Computed values

ZrSrAs₂ (R3m) | r2SCAN+rVV10 | energy above hull 81 meV/atom | cohesive energy 4.82 eV/atom | states at Fermi level 0.15 per eV per atom | unenhanced Sommerfeld coefficient 1.40 mJ/(mol K²) | density 5.45 g/cm³
Ni3B (Cmcm) | DFT (r2SCAN) | energy above hull 32 meV/atom | cohesive energy 5.25 eV/atom | states at Fermi level 0.62 per eV per atom | unenhanced Sommerfeld coefficient 5.80 mJ/(mol K²) | density 8.49 g/cm³; vs measured: Ni3B (Pnma): Sommerfeld coefficient = 11.2 mJ/(mol K²) (single crystal), density = 8.17 g/cm³ (298 K)
Hf2CoIn (C2/m) | DFT (r2SCAN) | energy above hull 52 meV/atom | cohesive energy 5.25 eV/atom | states at Fermi level 0.76 per eV per atom | unenhanced Sommerfeld coefficient 7.20 mJ/(mol K²) | density 11.44 g/cm³ | formation energy with spin-orbit coupling -0.298 eV/atom
InPd₁₂Cr₃ (P4/mmm) | DFT (r2SCAN) | energy above hull 9 meV/atom | cohesive energy 4.12 eV/atom | states at Fermi level 1.16 per eV per atom | unenhanced Sommerfeld coefficient 43.5 mJ/(mol K²) | density 10.68 g/cm³
Al₂Pt₄ZrHf (P6̄m2) | DFT (r2SCAN) | energy above hull 0.0 meV/atom | cohesive energy 6.48 eV/atom | states at Fermi level 0.48 per eV per atom | unenhanced Sommerfeld coefficient 9.04 mJ/(mol K²) | density 13.45 g/cm³ | formation energy with spin-orbit coupling -1.226 eV/atom
RhCa₂SrBa (P4/mmm) | DFT (r2SCAN) | energy above hull 78 meV/atom | cohesive energy 2.85 eV/atom | states at Fermi level 0.66 per eV per atom | unenhanced Sommerfeld coefficient 7.80 mJ/(mol K²) | density 3.40 g/cm³
ZrHf₄C₅ (I4/m) | DFT (r2SCAN) | energy above hull 3 meV/atom | cohesive energy 7.99 eV/atom | states at Fermi level 0.12 per eV per atom | unenhanced Sommerfeld coefficient 2.8 mJ/(mol K²) | density 11.4 g/cm³ | formation energy with spin-orbit coupling -1.067 eV/atom
HfMnSe₄ (P2/m) | r2SCAN+rVV10 | energy above hull 55 meV/atom | cohesive energy 4.55 eV/atom | states at Fermi level 0.04 per eV per atom | unenhanced Sommerfeld coefficient 0.60 mJ/(mol K²) | density 6.54 g/cm³ | formation energy with spin-orbit coupling -1.060 eV/atom
Np₂ThTl₃Te₆ (C2/m) | r2SCAN+rVV10 | energy above hull 41 meV/atom | cohesive energy 4.19 eV/atom | states at Fermi level 0.35 per eV per atom | unenhanced Sommerfeld coefficient 9.8 mJ/(mol K²) | density 8.16 g/cm³ | formation energy with spin-orbit coupling -0.928 eV/atom
SnMo₃Nb₃Si (R3) | DFT (r2SCAN) | energy above hull 41 meV/atom | cohesive energy 5.79 eV/atom | states at Fermi level 0.38 per eV per atom | unenhanced Sommerfeld coefficient 7.20 mJ/(mol K²) | density 8.97 g/cm³ | formation energy with spin-orbit coupling -0.272 eV/atom
In₂Ti₈C₃N₃ (P3̄m1) | DFT (r2SCAN) | energy above hull 20 meV/atom | cohesive energy 6.21 eV/atom | states at Fermi level 0.35 per eV per atom | unenhanced Sommerfeld coefficient 13.0 mJ/(mol K²) | density 5.88 g/cm³
In₂CdNa (Cmcm) | DFT (r2SCAN) | energy above hull 0.0 meV/atom | cohesive energy 1.92 eV/atom | states at Fermi level 0.23 per eV per atom | unenhanced Sommerfeld coefficient 2.16 mJ/(mol K²) | density 5.91 g/cm³
HgCaLi (Cmcm) | DFT (r2SCAN) | energy above hull 0.0 meV/atom | cohesive energy 1.81 eV/atom | states at Fermi level 0.56 per eV per atom | unenhanced Sommerfeld coefficient 3.93 mJ/(mol K²) | density 5.56 g/cm³ | formation energy with spin-orbit coupling -0.482 eV/atom
PtPd₂B (Imm2) | DFT (r2SCAN) | energy above hull 20 meV/atom | cohesive energy 5.26 eV/atom | states at Fermi level 0.35 per eV per atom | unenhanced Sommerfeld coefficient 3.28 mJ/(mol K²) | density 13.09 g/cm³ | formation energy with spin-orbit coupling -0.232 eV/atom
BaCuP (P63/mmc) | DFT (r2SCAN) | energy above hull 0.0 meV/atom | cohesive energy 3.99 eV/atom | states at Fermi level 0.11 per eV per atom | unenhanced Sommerfeld coefficient 0.75 mJ/(mol K²) | density 5.50 g/cm³
Sc₅Si₂As (I4/mcm) | DFT (r2SCAN) | energy above hull 67 meV/atom | cohesive energy 4.93 eV/atom | states at Fermi level 0.76 per eV per atom | unenhanced Sommerfeld coefficient 14.40 mJ/(mol K²) | density 3.78 g/cm³
Sn₂AsP (R3̄m) | DFT (r2SCAN) | energy above hull 47 meV/atom | cohesive energy 3.21 eV/atom | states at Fermi level 0.31 per eV per atom | unenhanced Sommerfeld coefficient 2.92 mJ/(mol K²) | density 6.32 g/cm³ | formation energy with spin-orbit coupling -0.011 eV/atom
Ga₃RhLa₃Si₂ (P6̄2m) | DFT (r2SCAN) | energy above hull 158 meV/atom | cohesive energy 4.66 eV/atom | states at Fermi level 0.34 per eV per atom | unenhanced Sommerfeld coefficient 7.20 mJ/(mol K²) | density 6.60 g/cm³
Mn₄WV (F4̄3m) | DFT (r2SCAN) | energy above hull 222 meV/atom | cohesive energy 4.12 eV/atom | states at Fermi level 0.97 per eV per atom | unenhanced Sommerfeld coefficient 13.74 mJ/(mol K²) | density 9.91 g/cm³ | formation energy with spin-orbit coupling 0.145 eV/atom
titanium trialuminide (TiAl₃) (I4/mmm) | DFT (r2SCAN) | energy above hull 0.0 meV/atom | cohesive energy 4.30 eV/atom | states at Fermi level 0.31 per eV per atom | unenhanced Sommerfeld coefficient 2.88 mJ/(mol K²) | density 3.43 g/cm³; vs measured: TiAl3 (D0_22, I4/mmm): density = 3.369 g/cm³
La5S8 (I-4) | r2SCAN+rVV10 | energy above hull 117 meV/atom | cohesive energy 5.86 eV/atom | states at Fermi level 0.57 per eV per atom | unenhanced Sommerfeld coefficient 17.6 mJ/(mol K²) | density 4.76 g/cm³
CuPdZr₂ (P4/mmm) | DFT (r2SCAN) | energy above hull 90 meV/atom | cohesive energy 5.18 eV/atom | states at Fermi level 0.94 per eV per atom | unenhanced Sommerfeld coefficient 8.88 mJ/(mol K²) | density 8.12 g/cm³
UHTeBr (R3m) | r2SCAN+rVV10 | energy above hull 27 meV/atom | cohesive energy 4.15 eV/atom | states at Fermi level 0.06 per eV per atom | unenhanced Sommerfeld coefficient 0.60 mJ/(mol K²) | density 7.64 g/cm³ | formation energy with spin-orbit coupling -1.068 eV/atom
Sc₄SbAs₃ (Cmmm) | DFT (r2SCAN) | energy above hull 29 meV/atom | cohesive energy 4.85 eV/atom | states at Fermi level 0.12 per eV per atom | unenhanced Sommerfeld coefficient 2.24 mJ/(mol K²) | density 5.03 g/cm³ | formation energy with spin-orbit coupling -1.448 eV/atom
Ti₃KS₆ (R3̄) | DFT (r2SCAN) | energy above hull 0.0 meV/atom | cohesive energy 4.89 eV/atom | states at Fermi level 0.45 per eV per atom | unenhanced Sommerfeld coefficient 10.6 mJ/(mol K²) | density 2.56 g/cm³
Au₄Pd₇Mg (P1̄) | DFT (r2SCAN) | energy above hull 6 meV/atom | cohesive energy 3.92 eV/atom | states at Fermi level 0.50 per eV per atom | unenhanced Sommerfeld coefficient 14.2 mJ/(mol K²) | density 13.59 g/cm³ | formation energy with spin-orbit coupling -0.250 eV/atom
La₂GeSb₄ (P4̄m2) | r2SCAN+rVV10 | energy above hull 119 meV/atom | cohesive energy 4.16 eV/atom | states at Fermi level 0.34 per eV per atom | unenhanced Sommerfeld coefficient 5.53 mJ/(mol K²) | density 6.59 g/cm³ | formation energy with spin-orbit coupling -0.778 eV/atom
Ir₆Ni₂Co₃ (P1̄) | DFT (r2SCAN) | energy above hull 50 meV/atom | cohesive energy 5.98 eV/atom | states at Fermi level 0.90 per eV per atom | unenhanced Sommerfeld coefficient 23.3 mJ/(mol K²) | density 17 g/cm³ | formation energy with spin-orbit coupling 0.030 eV/atom
Ni₁₂ZrB₆ (R3̄m) | DFT (r2SCAN) | energy above hull 50 meV/atom | cohesive energy 5.52 eV/atom | states at Fermi level 0.53 per eV per atom | unenhanced Sommerfeld coefficient 23.8 mJ/(mol K²) | density 7.82 g/cm³
Sn₂InCoTe (P4/mmm) | r2SCAN+rVV10 | energy above hull 113 meV/atom | cohesive energy 3.48 eV/atom | states at Fermi level 0.12 per eV per atom | unenhanced Sommerfeld coefficient 1.45 mJ/(mol K²) | density 7.38 g/cm³ | formation energy with spin-orbit coupling -0.059 eV/atom
W2RhIr2B5 (Imm2) | DFT (r2SCAN) | energy above hull 12 meV/atom | cohesive energy 7.03 eV/atom | states at Fermi level 0.29 per eV per atom | unenhanced Sommerfeld coefficient 6.8 mJ/(mol K²) | density 14.27 g/cm³ | formation energy with spin-orbit coupling -0.364 eV/atom
LaMn2C3 (Cmcm) | DFT (r2SCAN) | energy above hull 130 meV/atom | cohesive energy 5.63 eV/atom | states at Fermi level 0.25 per eV per atom | unenhanced Sommerfeld coefficient 3.48 mJ/(mol K²) | density 6.04 g/cm³